* orthorhombic Sn3Si2Ge (Imm2, orthorhombic), -1% biaxial strain in the (001) plane: hybrid DFT (HSE06) calculated VBM–CBM gap 0.74 eV
* rhombohedral InAuSe2 (R-3m, rhombohedral): hybrid DFT (HSE06) calculated VBM–CBM gap 0.75 eV
* RbLuTe2 (R-3m), on the lattice of CsLuTe2: hybrid DFT (HSE06) calculated VBM–CBM gap 2.13 eV
* CaGa2Se4 (Cccm): hybrid DFT (HSE06) calculated VBM–CBM gap 2.70 eV
* Na3IO4 (Pmn21): hybrid DFT (HSE06) calculated VBM–CBM gap 3.23 eV
* Cu2ZnPbS4 (I-42m): hybrid DFT (HSE06) (remark: doubtful) calculated VBM–CBM gap 0.29 eV
* tetragonal Y2SiTe (I41/amd, tetragonal): hybrid DFT (HSE06) calculated VBM–CBM gap 0.00 eV
* monoclinic AlV (Cm, monoclinic): HISS calculated VBM–CBM gap 0.00 eV
* DyAcPdTe3 (P21/m): hybrid DFT (HSE06) (remark: 4f levels left out) calculated VBM–CBM gap 0.18 eV
* rhombohedral DyTlK2I6 (R3, rhombohedral): hybrid DFT (HSE06) (remark: 4f levels left out) calculated VBM–CBM gap 3.85 eV
* tetragonal Bi4Ca10O3 (I4/mmm, tetragonal): r2SCAN+rVV10 calculated VBM–CBM gap 0.00 eV
* Au2CdSiS3Se (Cm): MVS calculated VBM–CBM gap 1.44 eV
* tetragonal ZnCuTi2 (I4/mmm, tetragonal): WC calculated VBM–CBM gap 0.00 eV
* orthorhombic TiPoO4 (Pnc2, orthorhombic): r2SCANh calculated VBM–CBM gap 3.94 eV
* MnPd3Al4 (P4/mmm), (110) surface, 8.4 Å film: HSE12 calculated VBM–CBM gap 0.00 eV
* Sr4AsI5 (C2/m): r2SCAN+rVV10 calculated VBM–CBM gap 2.19 eV
* tetragonal Fr3Ge2Cl7 (I4/mmm, tetragonal): hybrid DFT (HSE06) calculated VBM–CBM gap 1.88 eV
* MgCdZn3Te5 (R3m): r2SCAN+D3(BJ) calculated VBM–CBM gap 1.67 eV
* monoclinic Y6GeTe2S3 (C2/m, monoclinic): hybrid DFT (HSE06) calculated VBM–CBM gap 0.00 eV
* Mn2FePtNi8 (Cm), -0.8% biaxial strain in the (100) plane: DFT (r2SCAN) calculated VBM–CBM gap 0.00 eV
* Al0.622In0.378Sb (F-43m, cubic), random alloy: hybrid DFT (HSE06) calculated VBM–CBM gap 1.52 eV
* orthorhombic CoHfAs (Pnma, orthorhombic), (010) surface, 9.4 Å film: DFT (r2SCAN) calculated VBM–CBM gap 0.00 eV
* hexagonal ZnRuZr (P-62m, hexagonal): hybrid DFT (HSE06) calculated VBM–CBM gap 0.00 eV
* Cs3Rh2O4 (Cmcm): hybrid DFT (HSE06) calculated VBM–CBM gap 1.36 eV